{"compound": "monoclinic scandium indium aluminum nitride (Sc2InAlN4)", "space_group": "No. 10", "method": "HSE06 hybrid DFT", "unit-cell volume [Å³]": 87.40, "number of atoms in the cell": 8}
{"compound": "YSc2AlN4", "space_group": "C2/m", "method": "DFT (PBEsol)", "volume of the conventional unit cell (Z = 2) [Å³]": 182.1, "volume per atom [Å³]": 11.38}
{"compound": "monoclinic Bi2Y4PTe", "space_group": "No. 10", "method": "r2SCAN+rVV10", "unit-cell volume [Å³]": 226.6, "number of atoms in the cell": 8, "volume per atom [Å³]": 28.32}
{"compound": "tetragonal intermetallic Mo5RhAl2", "space_group": "No. 115", "method": "DFT (PBEsol)", "volume of the unit cell [Å³]": 117.9, "number of formula units Z": 1}
{"compound": "InGa2Al3Se3S3", "space_group": "P31m", "method": "rVV10", "conventional cell volume (Z = 1) [Å³]": 296.6, "volume per atom [Å³]": 24.71}
{"compound": "mixed-valence perovskite AuCsCl3", "method": "DFT (PBE)", "unit cell volume [Å³]": 659.0, "number of formula units Z": 4}
{"compound": "monoclinic In4N2PAs", "space_group": "No. 6", "method": "DFT-LDA", "unit cell volume (Z = 1) [Å³]": 162.5, "volume per atom [Å³]": 20.31}
{"compound": "rhombohedral LiF2H", "space_group": "No. 166", "method": "PBEsol+D3(BJ)", "volume of the unit cell (hexagonal axes) [Å³]": 99.78, "number of atoms in the cell": 12}
{"compound": "orthorhombic gallium aluminum arsenide (GaAl2As3)", "space_group": "No. 44", "method": "DFT-LDA", "conventional cell volume [Å³]": 271.6, "number of formula units Z": 2}
{"compound": "Pd5In", "space_group": "R32", "method": "HSE06 hybrid DFT", "unit-cell volume (hexagonal axes, 18 atoms) [Å³]": 282.0}
{"compound": "tetragonal titanium tantalum nitride (TiTa2N)", "space_group": "No. 129", "method": "r2SCAN meta-GGA", "cell volume V [Å³]": 113.0, "number of formula units Z": 2}
{"compound": "rhombohedral lithium manganese oxide", "space_group": "No. 166", "method": "r2SCAN+U", "unit cell volume (hexagonal axes, 42 atoms) [Å³]": 429.7, "volume per atom [Å³]": 10.23}
{"compound": "monoclinic Zn3MgS2SeTe", "space_group": "No. 6", "method": "DFT (PBEsol)", "unit cell volume [Å³]": 183.2, "number of atoms in the cell": 8, "volume per atom [Å³]": 22.91}
{"compound": "orthorhombic Sn2Ag2Li2Sb3As", "space_group": "No. 42", "method": "DFT (PBE)", "volume of the unit cell [Å³]": 1088, "number of formula units Z": 4, "volume per atom [Å³]": 27.21}
{"compound": "lanarkite (Pb2SO5)", "method": "DFT (PBE)", "conventional cell volume [Å³]": 528.8, "number of formula units Z": 4}
{"compound": "Ba3ZrTi2O9", "space_group": "P4mm", "method": "DFT (PBEsol)", "unit cell volume [Å³]": 199.4, "number of formula units Z": 1, "volume per atom [Å³]": 13.29}
{"compound": "cubic intermetallic Hf6PtPd", "space_group": "No. 200", "method": "r2SCAN meta-GGA", "volume of the unit cell [Å³]": 156.8, "number of atoms in the cell": 8, "volume per atom [Å³]": 19.60}
{"compound": "orthorhombic barium tantalum oxide (Ba2Ta2O7)", "space_group": "No. 63", "method": "r2SCAN meta-GGA", "unit cell volume (Z = 4) [Å³]": 650.8, "volume per atom [Å³]": 14.79}
{"compound": "cubic intermetallic Sc2HgIn", "space_group": "No. 225", "method": "HSE06 hybrid DFT", "unit cell volume (16 atoms) [Å³]": 352.1}
{"compound": "Ti2Co4CdSn", "space_group": "R-3m", "method": "DFT (PBEsol)", "cell volume (hexagonal axes, Z = 3) [Å³]": 319.7}
{"compound": "cubic cesium rubidium indium fluoride (Cs2RbInF6)", "space_group": "No. 225", "method": "PET-OMat-S (machine-learned potential)", "cell volume V [Å³]": 893.9, "number of formula units Z": 4, "volume per atom [Å³]": 22.35}
{"compound": "Zr5AlGe2N", "space_group": "Cmcm", "method": "r2SCAN meta-GGA", "conventional cell volume [Å³]": 639.7, "number of formula units Z": 4}
{"compound": "AuPt", "space_group": "P4/mmm", "method": "DFT (PBEsol)", "conventional cell volume [Å³]": 32.25, "number of formula units Z": 1}
{"compound": "cubic intermetallic ScPd", "space_group": "No. 221", "method": "BLYP", "unit cell volume [Å³]": 37.80, "number of formula units Z": 1, "volume per atom [Å³]": 18.90}
{"compound": "WZ aluminum arsenide", "method": "DFT (PBE)", "volume of the conventional unit cell [Å³]": 94.45, "number of atoms in the cell": 4}
{"compound": "hexagonal rubidium potassium sodium phosphide (RbKNaP)", "space_group": "No. 186", "method": "r2SCAN meta-GGA", "cell volume V [Å³]": 256.8, "number of formula units Z": 2}
{"compound": "trigonal ZnCdSSe", "space_group": "No. 156", "method": "Stillinger-Weber (force field)", "unit cell volume [Å³]": 94.40, "number of formula units Z": 1}
{"compound": "tetragonal niobium vanadium oxide (NbVO5)", "space_group": "No. 129", "method": "r2SCAN meta-GGA", "conventional cell volume [Å³]": 187.6, "number of atoms in the cell": 14, "volume per atom [Å³]": 13.40}
{"compound": "rhombohedral intermetallic Li3In2", "space_group": "No. 166", "method": "AM05", "unit cell volume (hexagonal axes) [Å³]": 280.8, "number of atoms in the cell": 15}
{"compound": "rhombohedral actinium scandium fluoride (AcScF6)", "space_group": "No. 148", "method": "r2SCAN meta-GGA", "unit cell volume (hexagonal axes, 24 atoms) [Å³]": 493.0}
{"compound": "hexagonal Ba2H3NO6", "space_group": "No. 189", "method": "DFT (PBE)", "unit cell volume [Å³]": 166.3, "number of formula units Z": 1, "volume per atom [Å³]": 13.86}
{"compound": "monoclinic intermetallic Lu2TiCo3", "space_group": "No. 10", "method": "DFT (PBEsol)", "conventional cell volume (6 atoms) [Å³]": 91.13, "volume per atom [Å³]": 15.19}